{"compound": "InAlO3", "space_group": "P63/mmc", "system": "at 300 K", "method": "r²SCAN", "frequency at which the normalised accumulated lattice thermal conductivity for 100 nm crystallites reaches 50% [cm-1]": 144, "frequency at which the normalised accumulated lattice thermal conductivity for 100 nm crystallites reaches 90% [cm-1]": 346}
{"compound": "Rb2TlMgF5", "space_group": "Immm", "method": "r²SCAN", "energy spacing of the two uppermost valence bands [eV]": 0.95}
{"compound": "LaIr2Al2", "space_group": "P4/nmm", "system": "(100) face, slab thickness = 8.5 Å", "method": "GGA-PBEsol", "density of states within about 0.2 eV of the Fermi energy [states/eV per atom]": 0.566}
{"compound": "NaAg3ZrTe4", "space_group": "P-43m", "method": "r2SCAN+rVV10", "ΔH_f [eV/atom]": -0.56}
{"compound": "Nd5Ge3C", "space_group": "P63/mcm", "method": "r²SCAN", "electronic DOS at the Fermi energy [per eV per atom]": 0.93}
{"compound": "CsMn4O8", "space_group": "C2/m", "method": "r2SCAN+U", "m*_DOS (electrons) [m₀]": 2.4, "conduction band effective density of states N_c at 300 K [cm⁻³]": 9.2e+19, "E(next same-spin CB) − E(lowest CB) [eV]": 0.12, "energy offset to the CBM of the other spin channel [eV]": 0.33, "m_h [m₀]": 2.6, "density-of-states mass m_d* for holes [m₀]": 3.1}
{"compound": "AgInGeO4", "space_group": "I-4", "method": "r²SCAN", "principal component of the electric field gradient at the germanium site [×10²¹ V/m²]": 1.20, "EFG asymmetry (Ge)": 0.00, "Ge NQCC (absolute value) [MHz]": 5.67, "highest NQR transition frequency for Ge [MHz]": 0.944, "principal component of the electric field gradient at the oxygen site [×10²¹ V/m²]": -8.28, "EFG asymmetry (O)": 0.98}
{"compound": "Sr5CaAu6", "space_group": "Immm", "method": "r²SCAN", "reflection dip wavelength λ_dip [nm]": 480, "reflectance at the dip minimum [%]": 20}
{"compound": "Ca2Pd3Sb2", "space_group": "C2/m", "method": "GGA-PBEsol", "density of states within about 0.2 eV of the Fermi energy [states/eV per atom]": 0.439, "Voigt–Reuss–Hill shear modulus [GPa]": 26.30, "Young's modulus E in the Hill approximation [GPa]": 71.26, "isotropic Poisson ratio (VRH)": 0.355, "polycrystalline longitudinal sound velocity [km s⁻¹]": 4.024, "polycrystalline transverse sound velocity [km s⁻¹]": 1.909}
{"compound": "Ba2O", "space_group": "P4/nmm", "method": "HSE", "lowest optical phonon frequency at Γ (imaginary shown as negative) [cm-1]": 49.98}
{"compound": "ceric molybdate", "space_group": "P-3m1", "method": "r2SCAN+rVV10", "hull distance [meV atom⁻¹]": 52, "cohesive energy E_c [eV/atom]": 6.06, "volumetric mass density [g/cm³]": 4.62}
{"compound": "CaAg2Zn3", "space_group": "P6/mmm", "method": "r²SCAN", "CIELAB lightness": 88, "a* coordinate in CIELAB color space": -4, "yellowness (b*)": 13, "chroma in the CIE L*a*b* colour space": 14}
{"compound": "sinoite (disilicon dinitride oxide)", "system": "(110) face", "method": "r2SCAN+rVV10", "γ_surf [J/m^2]": 2.17}
{"compound": "Ca4PdPt", "space_group": "C2/c", "method": "r²SCAN", "principal component of the electric field gradient at the palladium site [×10²¹ V/m²]": -8.40, "EFG asymmetry (Pd)": 0.54, "Pd NQCC (absolute value) [MHz]": 134, "highest NQR transition frequency for Pd [MHz]": 38.2}
{"compound": "CaS(100) [Fm-3m]/MoS2(0001) [P63/mmc]", "method": "r2SCAN+rVV10", "separation work [J/m^2]": 0.355, "minimum atom–atom distance between film and substrate [Å]": 3.45, "interfacial dipole [eV]": -0.142}
{"compound": "ZrTiSe3", "space_group": "C2/m", "method": "r²SCAN", "Ti NQCC (absolute value) [MHz]": 12.5, "highest NQR transition frequency for Ti [MHz]": 2.54}